Calculated properties

1. WCl4 (C2/m): DFT-PBEsol unit-cell volume 496.6 Å³, number of atoms in the cell 20
2. BaBeSi2O6 (Cc): DFT-r2SCAN unit-cell volume (Z = 4) 486.0 Å³
3. Na2In2SiS6 (Cc): PBE+D3 unit-cell volume (44 atoms) 1066 Å³, volume per atom 24.23 Å³
4. AgAlP2SeS5 (P1): r2SCAN+D3(BJ) unit-cell volume 205.3 Å³, number of formula units Z 1
5. RbTlGa2F8 (I-4): DFT-r2SCAN unit-cell volume 418.1 Å³, number of atoms in the cell 24, volume per atom 17.42 Å³
6. Na2Pd2In (P-3m1): r2SCAN+rVV10 unit-cell volume (Z = 1) 107.7 Å³
7. Ba3CeTe7 (Imm2): r2SCAN+rVV10 unit-cell volume (Z = 2) 832.3 Å³, volume per atom 37.83 Å³
8. Pt3Ge (I4/mcm): r2SCAN+SOC unit-cell volume (Z = 4) 244.1 Å³
9. ZrZn (Pm-3m): DFT (LDA) unit-cell volume 34.50 Å³, number of atoms in the cell 2
10. Li3Lu(BO3)2 (P-3): DFT-HSE06 unit-cell volume (Z = 1) 121.1 Å³
11. Zn5MgS6 (C2/m): SevenNet-0 (machine-learned potential) unit-cell volume (24 atoms) 405.3 Å³
12. cubic perovskite KSnI3: PET-OMat-S (machine-learned potential) unit-cell volume 245.4 Å³, number of atoms in the cell 5
13. Cr2Ni3Pt3 (Fmmm): DFT-r2SCAN unit-cell volume (Z = 4) 419.2 Å³
14. CsSn6Te8 (Immm): r2SCAN+rVV10 unit-cell volume (30 atoms) 1015 Å³, volume per atom 33.84 Å³
15. RuTa2NbO8 (Cmmm): MACE-MPA-0 (machine-learned potential) unit-cell volume 283.9 Å³, number of formula units Z 2, volume per atom 11.83 Å³
16. VMoSi4 (C2/m): DFT-PBEsol unit-cell volume 155.0 Å³, number of formula units Z 2, volume per atom 12.92 Å³